Calculated properties

We ran HISS on Pb3CdSeTe3 in Amm2 and found that its lowest optical phonon frequency at Γ (imaginary shown as negative) is 32.43 cm^-1.
We ran PET-OMat-S (machine-learned potential) on Cu3Zr3SiGe2 in P-62m, No. 189 and found that its lowest optical phonon frequency at Γ (imaginary shown as negative) is 93.94 cm^-1.
When Ga3ZnY4 in P4/mmm, No. 123 is calculated with DFT (PBEsol), the lowest optical phonon frequency at Γ (imaginary shown as negative) is 59.47 cm^-1, the phonon-limited basal-plane resistivity at room temperature is 29.77 μΩ-cm, the c-axis ρ_e-ph at room temperature is 29.79 μΩ-cm, the e-ph coupling constant is 0.268 and the electronic mean free path at room temperature is 7.878 nm.
When Nb2GaP in R-3m (on the lattice of Zr2GaP) is calculated with PET-MAD-S 1.6 (machine-learned potential), the lowest optical phonon frequency at Γ (imaginary shown as negative) is 93.96 cm^-1.
We ran DFT (PBEsol) on AgIrCu2 in P4/mmm, No. 123 and found that its lowest optical phonon frequency at Γ (imaginary shown as negative) is 24.52 cm^-1.
We ran DFT (PBEsol) on AgReO4 in I41/a and found that its lowest optical phonon frequency at Γ (imaginary shown as negative) is 63.77 cm^-1.
When Cu2PtMn in I4/mmm, No. 139 (+4.5% uniaxial strain along [110]) is calculated with DFT (PBEsol), the lowest optical phonon frequency at Γ (imaginary shown as negative) is 154.6 cm^-1.
We ran DFT (PBEsol) on BiPO4 (bismuth orthophosphate) in Cmcm, No. 63 (at 2 GPa) and found that its lowest optical phonon frequency at Γ (imaginary shown as negative) is 13.86 cm^-1, its one-third of the trace of the high-frequency dielectric tensor is 4.351 and its isotropically averaged refractive index n(λ → ∞) is 2.086.
We ran GFN1-xTB (tight binding) on TiSi5C6 in P3m1 and found that its lowest optical phonon frequency at Γ (imaginary shown as negative) is 90.29 cm^-1.
When C23H12F3NO6Se4 in P-1 is calculated with rVV10, the lowest optical phonon frequency at Γ (imaginary shown as negative) is 24.11 cm^-1.
When Bi2O2Se (bismuth oxyselenide) in I4/mmm, No. 139 (+3% biaxial strain in the (100) plane) is calculated with hybrid DFT (HSE06), the lowest optical phonon frequency at Γ (imaginary shown as negative) is -58.49 cm^-1.
We ran DFT (r2SCAN) on TiZrN2O in C2/m, No. 12 and found that its lowest optical phonon frequency at Γ (imaginary shown as negative) is 148.2 cm^-1.
When monoclinic hafnium molybdate in C2/c, No. 15 (+3% uniaxial strain along [100]) is calculated with DFT (r2SCAN), the lowest optical phonon frequency at Γ (imaginary shown as negative) is 64.97 cm^-1.
We ran DFT (PBEsol) on GaTiSc2O in P4/mmm, No. 123 and found that its lowest optical phonon frequency at Γ (imaginary shown as negative) is 128.6 cm^-1.
We ran DFT (PBEsol) on IrCu2 in Cmcm, No. 63 and found that its lowest optical phonon frequency at Γ (imaginary shown as negative) is 103.8 cm^-1, its e-ph coupling constant is 0.227 and its electronic mean free path at room temperature is 6.954 nm.
We ran hybrid DFT (HSE06) on VMgO3 in Cmcm, No. 63 (+0.8% biaxial strain in the (100) plane) and found that its lowest optical phonon frequency at Γ (imaginary shown as negative) is 106.7 cm^-1.